Simulation summary

triclinic Al3Fe5O12 in P1 by r2SCAN meta-GGA -> largest atomic moment 3.83 μB, magnetisation 0.31 T, lead of parallel spins over the best other order -140 meV per magnetic atom